1. AuBiSbAs5P8 (Pnma): DFT-LDA net moment per formula unit 0.00 μB
2. CrPd2Rh (P4/mmm): DFT (PBEsol) (remark: other calculations of this phase find no net moment) net moment per formula unit 1.92 μB
3. ikunolite (Bi4S3) (R-3m): r2SCAN+rVV10 net moment per formula unit 0.00 μB
4. PtMn3 (Pm-3m): DFT (PBE) (remark: not the ground state) net moment per formula unit 2.10 μB
5. Ba2ErTaO6 (Fm-3m): DFT (PBEsol) (remark: another spin order may be lower) net moment per formula unit 3.0 μB
6. Co3Ru3Ge2Si (P-62m): r2SCAN+rVV10 (remark: another spin order may be lower) net moment per formula unit 6.72 μB
7. Y2MnAsO8 (I-4m2): r2SCAN+rVV10 (remark: other calculations of this phase find no net moment) net moment per formula unit 2.00 μB
8. Ga2TiS5 (P2/c): r2SCAN+rVV10 net moment per formula unit 0.00 μB
9. Eu4SeS3 (Pm-3m): DFT (PBE) (remark: another spin order may be lower) net moment per formula unit 28.00 μB
10. Cs2K4WO6 (P-3m1): r2SCAN meta-GGA net moment per formula unit 0.00 μB
11. Ba6MgPd (Amm2): r2SCAN meta-GGA net moment per formula unit 0.21 μB
12. VNi2Si2 (I4/mmm): rev-vdW-DF2+SOC (remark: another spin order may be lower) net moment per formula unit 0.94 μB